Sc3As2S in P-3m1 / r2SCAN meta-GGA / elastic constant (C11) 175 GPa / elastic constant (C12) 46.6 GPa / elastic constant (C13) 58.9 GPa / elastic constant (C33) 163 GPa / elastic constant (C44) 77.6 GPa / elastic constant (C14) 16.6 GPa
PdSeO3 in Pnma, absolute temperature 600 K / r2SCAN meta-GGA / lattice thermal conductivity 3.1 W/(m K) / isotopically pure lattice thermal conductivity 3.2 W/(m K) / lattice thermal conductivity in 100 nm grains 2.5 W/(m K) / lattice thermal diffusivity 1.1 mm²/s / isochoric heat capacity 2.75 MJ/(m³ K) / heat capacity weighted anharmonic linewidth percent of frequency 4.0